Simulation summary

Task: estimate the DFT-r2SCAN result for Ru1 Sn4 (I4/mmm, No. 139).
Answer: Re(ε) at 633 nm 8.3 and imaginary permittivity ε″ at 633 nm 19

Q: What does r²SCAN+rVV10 give for As2 Cd1 Eu2 (Cmc2$_{1}$, No. 36)?
A: The Re(ε) at 633 nm is 11 and the imaginary permittivity ε″ at 633 nm is 4.9.

Task: estimate the DFT-r2SCAN result for Ce1 Ge1 Rh1 (Pnma, No. 62).
Answer: Re(ε) at 633 nm 6.9 and imaginary permittivity ε″ at 633 nm 20

Task: estimate the DFT-r2SCAN result for Au1 In1 Mg5 (P4/mmm, No. 123).
Answer: Re(ε) at 633 nm -19 and imaginary permittivity ε″ at 633 nm 28

Q: What does DFT-r2SCAN give for Au4 Ir1 Sc5 (P4/mmm, No. 123)?
A: The Re(ε) at 633 nm is -3.6 and the imaginary permittivity ε″ at 633 nm is 6.0.

Task: estimate the DFT-r2SCAN result for Cu1 In5 Pt1 Sr1 (Imm2, No. 44).
Answer: Re(ε) at 633 nm -14 and imaginary permittivity ε″ at 633 nm 26

Task: estimate the DFT-r2SCAN result for ZrTiSnC (P-3m1).
Answer: Re(ε) at 633 nm 5.4 and imaginary permittivity ε″ at 633 nm 18

Task: estimate the DFT-r2SCAN result for Ga3 Ir1 Ta2 (P6$_{3}$/mmc, No. 194).
Answer: Re(ε) at 633 nm 4.2 and imaginary permittivity ε″ at 633 nm 18

Q: What does DFT-r2SCAN give for Cu1 Pd3 Sr4 (Pmm2, No. 25)?
A: The Re(ε) at 633 nm is -1.5 and the imaginary permittivity ε″ at 633 nm is 12.

Q: What does DFT-r2SCAN give for Ba2 Ge1 In3 Pt4 (P$\bar{4}$m2, No. 115)?
A: The Re(ε) at 633 nm is -10 and the imaginary permittivity ε″ at 633 nm is 15.

Task: estimate the DFT-r2SCAN result for Hf5 Ru4 Zn1 (P4/mmm, No. 123).
Answer: Re(ε) at 633 nm 5.1 and imaginary permittivity ε″ at 633 nm 26

Q: What does DFT-r2SCAN give for Ca1 N1 Sn1 Sr1 (Cmcm, No. 63)?
A: The Re(ε) at 633 nm is 7.9 and the imaginary permittivity ε″ at 633 nm is 7.7.

Task: estimate the DFT-r2SCAN result for Al2 Mn1 Ru1 (P4/mmm, No. 123).
Answer: Re(ε) at 633 nm 6.5 and imaginary permittivity ε″ at 633 nm 20

Task: estimate the r²SCAN+rVV10 result for Nd1 Sb1 Te1 (P4/nmm, No. 129).
Answer: Re(ε) at 633 nm 3.7 and imaginary permittivity ε″ at 633 nm 5.9

Q: What does DFT-r2SCAN give for Au4 Cu4 Ga1 (I4/mmm, No. 139)?
A: The Re(ε) at 633 nm is -12 and the imaginary permittivity ε″ at 633 nm is 6.2.

Task: estimate the r²SCAN+rVV10 result for Pd2Te3 (R-3c).
Answer: Re(ε) at 633 nm -4.3 and imaginary permittivity ε″ at 633 nm 21

Task: estimate the DFT-r2SCAN result for Cu1 Mg2 Y2 (Ibam, No. 72).
Answer: Re(ε) at 633 nm -10 and imaginary permittivity ε″ at 633 nm 19

Q: What does DFT-r2SCAN give for Bi2 Rh3 S2 (C2/m, No. 12)?
A: The Re(ε) at 633 nm is 5.1 and the imaginary permittivity ε″ at 633 nm is 22.

Task: estimate the DFT-r2SCAN result for Ni2 Sb2 Sr1 (P4/nmm, No. 129).
Answer: Re(ε) at 633 nm -2.2 and imaginary permittivity ε″ at 633 nm 8.6

Task: estimate the DFT-r2SCAN result for La6Mg2CoRu (Fm-3m).
Answer: Re(ε) at 633 nm -5.7 and imaginary permittivity ε″ at 633 nm 14

Task: estimate the DFT-r2SCAN result for Ga6 Sr5 (Cmmm, No. 65).
Answer: Re(ε) at 633 nm -0.87 and imaginary permittivity ε″ at 633 nm 13

Task: estimate the DFT-r2SCAN result for Ta3 W1 (P2/m, No. 10).
Answer: Re(ε) at 633 nm 0.77 and imaginary permittivity ε″ at 633 nm 15

Task: estimate the DFT-r2SCAN result for Ni2 Te1 Y5 (I4/mcm, No. 140).
Answer: Re(ε) at 633 nm -0.25 and imaginary permittivity ε″ at 633 nm 14

Q: What does DFT-r2SCAN give for Y2In5Sn (Pbam)?
A: The Re(ε) at 633 nm is -17 and the imaginary permittivity ε″ at 633 nm is 26.